TiVMoC2 (space group R3m) / r²SCAN / second-order elastic constant C33: 463.7 GPa / second-order elastic constant C44: 114.8 GPa / polarization-averaged intraband plasma energy: 4.237 eV / bare in-plane plasma frequency ωp,ab: 4.212 eV / ωp ∥ c: 4.286 eV / directionally averaged resistivity–mean free path product: 13.94 10⁻¹⁶ Ω m²
LuScSb (space group P4/nmm) / r2SCAN+rVV10 / formation energy: -0.93 eV per atom